triclinic Ba(AsF<sub>6</sub>)<sub>2</sub> [P1, No. 1] was studied in r2SCAN and r2SCAN+rVV10 (remark: signs depend on the cell's orientation), where its r22 (ionic) equals -1.49 pm/V, its r12 (ionic) equals 1.58 pm/V, its r61 (ionic) equals 1.36 pm/V, its r52 (ionic) equals 0.33 pm/V, its r41 (ionic) equals 0.29 pm/V and its r32 (ionic) equals 0.15 pm/V.
Within r2SCAN, InP3O9 [Cc] (remark: signs depend on the cell's orientation) is found to have a r23 (ionic) of 0.44 pm/V, a r42 (ionic) of 0.01 pm/V, a r21 (ionic) of 0.32 pm/V, a r33 (ionic) of 0.15 pm/V, a r11 (ionic) of 0.15 pm/V and a r51 (ionic) of -0.11 pm/V.
Within r2SCAN and r2SCAN+rVV10, monoclinic GeAsP [C2, No. 5] (remark: signs depend on the cell's orientation) is found to have a r32 (ionic) of -0.16 pm/V, a r43 (ionic) of -0.08 pm/V, a r61 (ionic) of 0.39 pm/V, a r52 (ionic) of -0.33 pm/V, a r12 (ionic) of 0.11 pm/V and a r63 (ionic) of -0.18 pm/V.
trigonal SrSbAsO<sub>6</sub> [P312, No. 149] was studied in r2SCAN (remark: signs depend on the cell's orientation), where its r22 (ionic) equals -0.24 pm/V and its r41 (ionic) equals 0.02 pm/V.
chalcopyrite CuGaS<sub>2</sub> was studied in r2SCAN (remark: signs depend on the cell's orientation), where its r41 (ionic) equals -0.84 pm/V and its r63 (ionic) equals -0.74 pm/V.
Within r2SCAN, keatite (SiO<sub>2</sub>) (remark: signs depend on the cell's orientation) is found to have a r41 (ionic) of 0.15 pm/V.
Within r2SCAN, tetragonal Na<sub>3</sub>PS<sub>4</sub> (remark: signs depend on the cell's orientation) is found to have a r63 (ionic) of 0.12 pm/V and a r41 (ionic) of -0.42 pm/V.
Within r2SCAN, monoclinic SbO<sub>2</sub>F [Cc, No. 9] (remark: signs depend on the cell's orientation) is found to have a r31 (ionic) of -0.30 pm/V, a r11 (ionic) of -0.16 pm/V, a r33 (ionic) of -0.06 pm/V, a r53 (ionic) of 0.60 pm/V, a r21 (ionic) of -0.35 pm/V and a r62 (ionic) of 1.02 pm/V.
Within r2SCAN and r2SCAN+rVV10, Sr2CaP2 [Cmc21] (remark: signs depend on the cell's orientation) is found to have a r23 (ionic) of 1.59 pm/V, a r13 (ionic) of 1.14 pm/V, a r42 (ionic) of 0.59 pm/V, a r33 (ionic) of -0.56 pm/V and a r51 (ionic) of 0.40 pm/V.
trigonal Rb<sub>3</sub>V<sub>5</sub>O<sub>14</sub> [P31m, No. 157] was studied in r2SCAN (remark: signs depend on the cell's orientation), where its r51 (ionic) equals 11.2 pm/V, its r13 (ionic) equals 1.72 pm/V, its r11 (ionic) equals -1.41 pm/V and its r33 (ionic) equals -1.06 pm/V.
Within r2SCAN, 8H-ZnS (remark: signs depend on the cell's orientation) is found to have a r33 (ionic) of -0.51 pm/V, a r13 (ionic) of 0.27 pm/V and a r51 (ionic) of 0.27 pm/V.